Computed values

At the r2SCAN meta-GGA level, BaYCuFeO5 (P4mm) shows a bulk modulus of 125 GPa.
At the DFT (PBEsol) level, Zr4CN3 (#166) shows a lowest optical phonon at the zone centre (negative if imaginary) of 126.0 cm⁻¹.
At the HSE06 hybrid DFT level, the (001) surface of Ca2InOsO6 (P21/c) (ending in O over 2 Ca, from the bulk band edges) shows a surface ionization energy of 4.33 eV.
At the HSE06 hybrid DFT level, Ti substituting for Hf in CrHfCN (P4/mmm) (1 in 8) shows a substitution energy of -0.11 eV.
At the r2SCAN meta-GGA level, Pd2Y2Si (#15) shows a states at the Fermi level per eV per atom of its element (Y 4d) of 0.55, a states at the Fermi level per eV per atom of its element (Pd 4d) of 0.10 and a states at the Fermi level per eV per atom of its element (Si 3p) of 0.27.
According to r²SCAN+rVV10, GaZnTlBr4 (#11) has a field gradient Vzz (Tl) of -5.41 ×10²¹ V/m², a field gradient's asymmetry (Tl) of 0.07, a field gradient Vzz (Zn) of -0.48 ×10²¹ V/m², a field gradient's asymmetry (Zn) of 0.50, a quadrupole coupling size (Zn) of 1.41 MHz and a highest NQR line (Zn) of 0.405 MHz.
According to r2SCAN meta-GGA, Au2VTi5 (#115) has a mean Bader charge (Ti) of 0.91 e, a mean Bader charge (V) of 0.26 e and a mean Bader charge (Au) of -2.42 e.
According to r2SCAN meta-GGA, Ni6SnMn (#225) has a density of states within about 0.4 eV of the Fermi level of 0.643 states/eV per atom, a spin polarisation near the Fermi level of -31.43 %, a shear modulus (Hill average) of 85.52 GPa, a Young's modulus (Hill average) of 221.6 GPa, a largest spin moment on one atom of 3.746 μB and an energy of mixing from MnNi3 and SnNi3 in the Pm-3m structure of 38.44 meV/atom.
At the r2SCAN meta-GGA level, a dilute Cu solute in Os4Ir (I4/m) shows a heat of solution of Cu of 0.78 eV, a heat of solution of Cu at saturation of 0.78 eV, a change of volume by one atom of Cu of -1.3 Å³ and an excess of the heat at saturation over that from the element of 0.00 eV.
According to EV93, the (001) facet of Pt4Co3Fe2 (#12) (22.5-Å-thick slab) has a density of states within about 0.2 eV of the Fermi level of 0.861 states/eV per atom, a spin polarisation near the Fermi level of -58.56 % and a largest spin moment on one atom of 2.999 μB.
At the r2SCAN meta-GGA level, La2Ni4IrGe3 (P-4m2) shows a sizes of spin moments (with spin-orbit coupling, Ir) of 0.30 μB and a net spin moment (with spin-orbit coupling) of 0.82 μB per formula unit.
According to rVV10, MnCo2Ir2ZnGa2 (P4mm) has a density of states within about 0.2 eV of the Fermi level of 0.653 states/eV per atom, a spin polarisation near the Fermi level of 49.32 % and a largest spin moment on one atom of 2.859 μB.
At the r²SCAN+SOC level, electrons in Ag2BeSnSe4 (I-42m) (remark: The undoped crystal's own electrons and holes change the coefficient by 10 μV/K or more up to 10¹⁹ per cm³ at 600 K and up to 10¹⁹ at 900 K, and the second set's often at heavier doping and lower temperature too. Those values hang on the gap, and on giving electrons and holes the same relaxation time. r2SCAN usually makes a gap too narrow. HSE06 gives these bands a gap of 0.64 eV) shows a Seebeck coefficient at 300 K (doping 1e+18 per cm³) of -186 μV/K, a Seebeck coefficient at 300 K (doping 1e+19 per cm³) of -73 μV/K and a Seebeck coefficient at 300 K (doping 1e+20 per cm³) of -64 μV/K.
According to r2SCAN meta-GGA, ZnCo2La (#166) has a bulk modulus of 84 GPa.
At the r2SCAN meta-GGA level, Ag6YSi2 (#123) (remark: metallic, and in good metals electrons carry most of the heat) shows a bulk over shear modulus of 2.91, a longitudinal sound speed of 4.30 km/s, a transverse sound speed of 2.09 km/s, a mean sound speed of 2.35 km/s, a Debye temperature of 267 K and a minimum lattice thermal conductivity of 0.69 W/(m K).
According to r²SCAN+SOC, holes in C3H12NNaO8P2 (#2) (remark: The holes are so heavy that they may hop rather than move in bands, which the calculation assumes) has a Seebeck coefficient at 900 K (doping 1e+18 per cm³) of 736 μV/K, a Seebeck coefficient at 900 K (doping 1e+19 per cm³) of 537 μV/K, a Seebeck coefficient at 900 K (doping 1e+20 per cm³) of 338 μV/K and a Seebeck coefficient at 900 K (doping 1e+21 per cm³) of 126 μV/K.